{"formula": "Ti2Pd2Ag", "case": "(100) film, about 15 Å thick (on the ordered crystal's own axes)", "xc": "PBEsol+DMFT", "Sommerfeld coefficient [mJ/(mol K²)]": 19.395}
{"formula": "Mn(C4H4N2)2(SeCN)2", "sg": "C2/m", "xc": "r2SCAN+rVV10", "constant-volume heat capacity at 50 K [J/(mol K)]": 94, "constant-volume heat capacity at 100 K [J/(mol K)]": 165, "constant-volume heat capacity at 200 K [J/(mol K)]": 243, "constant-volume heat capacity at 298 K [J/(mol K)]": 308, "constant-volume heat capacity at 600 K [J/(mol K)]": 456, "constant-volume heat capacity at 1000 K [J/(mol K)]": 551}
{"formula": "CaCr2Al20", "sg": "Fd-3m", "xc": "r2SCAN meta-GGA", "ΔE_hull [meV atom⁻¹]": 6, "E_coh per atom [eV/atom]": 3.63, "density of states at the Fermi level [per eV per atom]": 0.34, "band-structure Sommerfeld coefficient γ_band [mJ/(mol K²)]": 18.6, "volumetric mass density [g/cm3]": 3.05}
{"formula": "intermetallic WRh2Al", "sg": "P4/mmm", "xc": "PET-OMAD-S (machine-learned potential)", "minimum optical phonon frequency ω_min at the Γ point (imaginary modes negative) [cm^-1]": 131.1, "average linear CTE at 300 K [×10⁻⁶ K⁻¹]": 8.066, "heat-capacity-weighted average of the mode Grüneisen parameters at 300 K": 2.081, "heat capacity at constant pressure (300 K) [J/(mol K)]": 93.12, "entropy (298.15 K) [J/(mol K)]": 118.92}
{"formula": "La3Mg7In2", "sg": "R-3m", "xc": "r2SCAN meta-GGA", "ΔE_hull [meV atom⁻¹]": 100, "E_coh per atom [eV/atom]": 2.61, "density of states at the Fermi level [per eV per atom]": 0.83, "band-structure Sommerfeld coefficient γ_band [mJ/(mol K²)]": 23.5, "volumetric mass density [g/cm3]": 4.16}
{"formula": "Ti3Al2", "sg": "R-3m", "xc": "PBEsol+DMFT", "Sommerfeld coefficient [mJ/(mol K²)]": 17.365}
{"formula": "Zr6Ru5Ir", "sg": "Immm", "xc": "r2SCAN meta-GGA", "ΔE_hull [meV atom⁻¹]": 17, "E_coh per atom [eV/atom]": 6.81, "density of states at the Fermi level [per eV per atom]": 0.40, "band-structure Sommerfeld coefficient γ_band [mJ/(mol K²)]": 11.4, "volumetric mass density [g/cm3]": 9.91, "DFT+SOC formation energy [eV/atom]": -0.745}
{"formula": "NpTe (neptunium telluride)", "sg": "Fm-3m", "xc": "r2SCAN+rVV10", "ΔE_hull [meV atom⁻¹]": 0.0, "E_coh per atom [eV/atom]": 4.96, "density of states at the Fermi level [per eV per atom]": 0.80, "band-structure Sommerfeld coefficient γ_band [mJ/(mol K²)]": 3.76, "volumetric mass density [g/cm3]": 9.82, "DFT+SOC formation energy [eV/atom]": -1.140}
{"formula": "TaZr3Mo3Al", "sg": "R3", "xc": "PBEsol+DMFT", "Sommerfeld coefficient [mJ/(mol K²)]": 18.096}
{"formula": "GaGeSe5Sr2", "sg": "Cmc2_1", "xc": "r2SCAN+rVV10", "ΔE_hull [meV atom⁻¹]": 79, "E_coh per atom [eV/atom]": 4.01, "density of states at the Fermi level [per eV per atom]": 0.34, "band-structure Sommerfeld coefficient γ_band [mJ/(mol K²)]": 7.29, "volumetric mass density [g/cm3]": 5.15}
{"formula": "intermetallic Sc2PdCu2", "sg": "I4/mmm", "xc": "r2SCAN, harmonic", "r2SCAN first phonon gap ω_top/ω_bottom (no gap = 1)": 1, "r2SCAN ZPE [meV atom⁻¹]": 28.1, "DFT (r2SCAN) vibrational entropy at T = 298 K [J/(mol K)]": 179.5}
{"formula": "Ba3Mn2WO9 (barium manganese tungsten oxide)", "sg": "P-3m1", "xc": "r2SCAN meta-GGA", "ΔE_hull [meV atom⁻¹]": 7, "E_coh per atom [eV/atom]": 5.80, "density of states at the Fermi level [per eV per atom]": 0.03, "band-structure Sommerfeld coefficient γ_band [mJ/(mol K²)]": 0.9, "volumetric mass density [g/cm3]": 7.19, "DFT+SOC formation energy [eV/atom]": -2.725}